compound & symmetry & theory & remark & result \\
\hline
ordered Sr0.5Ca0.5O & R-3m, #166 & DFT (PBE) & - & cell volume V (hexagonal axes) 189.3 Å³; number of atoms in the cell 12 \\
Ga6Al2NAs7 & P3m1, #156 & MACE-MPA-0 (machine-learned potential) & - & volume of the unit cell 353.4 Å³; number of atoms in the cell 16 \\
Ca2LaY & P4mm, #99 & DFT-LDA & - & unit-cell volume 137.3 Å³; number of formula units Z 1 \\
ordered In0.5Al0.25Ga0.25Se & Cm, #8 & r2SCAN meta-GGA & - & volume of the conventional unit cell 441.0 Å³; number of atoms in the cell 16 \\
Ag3CuS2 & I41/amd, #141 & BLYP & it relaxed far from the starting structure & cell volume (Z = 8) 1118 Å³; volume per atom 23.30 Å³ \\
lithium metagallate & I-42d, #122 & HSE06 hybrid DFT & - & unit cell volume 172.3 Å³; number of atoms in the cell 16 \\
LuCuTeSe & P21/m, #11 & r2SCAN meta-GGA & - & unit-cell volume (8 atoms) 204.9 Å³ \\
Ba7Bi(O2)8 & P1, #1 & PBE0 & - & unit cell volume (Z = 1) 416.4 Å³ \\
CaPdTe & P-6m2 & PET-MAD-S 1.6 (machine-learned potential) & - & unit cell volume 73.83 Å³; number of formula units Z 1 \\
Ba2SmInSe5 & Cmc21, #36 & DFT (PBEsol) & - & cell volume 1053 Å³; number of formula units Z 4 \\
Rb2CaCl2I2 & I4/mmm, #139 & r²SCAN+D3(BJ) & - & unit cell volume (14 atoms) 523.1 Å³; volume per atom 37.37 Å³ \\
ordered Sn0.875Ge0.125 & P-43m, #215 & DFT-LDA & - & unit cell volume 258.8 Å³; number of atoms in the cell 8; volume per atom 32.34 Å³ \\